Computed values

r2SCAN+rVV10 run on monolayer MoSe2 supported on Al(100) finished: Wad (unrelaxed) = 0.427 J m⁻², vertical separation dz at the interface = 3.11 Å, contact work function = 4.39 eV, vacuum level shift on adding the 2D layer = 0.113 eV